First-principles data

Task: estimate the DFT-PBE result for AlNbO4 in Cmmm.
Answer: unit cell volume 126.8 Å³ and number of atoms in the cell 12

Task: estimate the DFT-HSE06 result for monoclinic NiWO<sub>4</sub>.
Answer: unit cell volume (12 atoms) 128.3 Å³

Q: What does DFT-r2SCAN give for wolframite-type ScNbO<sub>4</sub>?
A: The unit cell volume is 140.2 Å³, the number of formula units Z is 2 and the volume per atom is 11.68 Å³.

Task: estimate the DFT-PBEsol result for MnAl in Pm-3m, cubic.
Answer: unit cell volume (Z = 1) 24.72 Å³

Task: estimate the rVV10 result for SnPt<sub>2</sub>S<sub>2</sub>Se<sub>4</sub> in C2/m, monoclinic.
Answer: unit cell volume (18 atoms) 405.1 Å³

Q: What does r2SCAN+U give for Sr<sub>2</sub>YCu<sub>2</sub>MnO<sub>7</sub> in Ima2, orthorhombic?
A: The unit cell volume (52 atoms) is 675.5 Å³ and the volume per atom is 12.99 Å³.

Task: estimate the DFT-HSE06 result for BaLaFeTiO<sub>6</sub> in Pma2, orthorhombic.
Answer: unit cell volume 246.8 Å³ and number of formula units Z 2

Task: estimate the DFT-r2SCAN result for Pd<sub>2</sub>Pt<sub>5</sub>Cu<sub>2</sub> in C2/m, monoclinic.
Answer: unit cell volume (18 atoms) 259.7 Å³ and volume per atom 14.43 Å³

Task: estimate the DFT-PBEsol result for HfNbRh<sub>6</sub> in P4/mmm, tetragonal.
Answer: unit cell volume (Z = 1) 115.8 Å³

Q: What does r2SCAN+rVV10 give for Rb<sub>2</sub>K<sub>2</sub>BeP<sub>2</sub> in R-3m, rhombohedral?
A: The unit cell volume (hexagonal axes, Z = 3) is 706.0 Å³.

Q: What does DFT-PBE give for Sr<sub>2</sub>RhO<sub>4</sub> in I4/mmm, tetragonal?
A: The unit cell volume (14 atoms) is 196.5 Å³ and the volume per atom is 14.04 Å³.

Q: What does MACE-MPA-0 (machine-learned potential) give for LiBiO3 in R-3?
A: The unit cell volume (hexagonal axes, 30 atoms) is 390.2 Å³ and the volume per atom is 13.01 Å³.

Task: estimate the DFT-PBE result for CaCu<sub>2</sub>O<sub>2</sub> in I4<sub>1</sub>/amd, tetragonal.
Answer: unit cell volume 270.8 Å³ and number of formula units Z 4

Task: estimate the DFT-r2SCAN result for cubic perovskite BaNpO<sub>3</sub>.
Answer: unit cell volume (Z = 1) 87.20 Å³

Q: What does DFT-r2SCAN give for Ni<sub>3</sub>Pd<sub>4</sub>Cu in R-3m, rhombohedral?
A: The unit cell volume (hexagonal axes, 24 atoms) is 315.8 Å³ and the volume per atom is 13.16 Å³.

Q: What does DFT-HSE06 give for BaLa<sub>5</sub>Se<sub>8</sub> in I-4, tetragonal?
A: The unit cell volume (28 atoms) is 768.0 Å³ and the volume per atom is 27.43 Å³.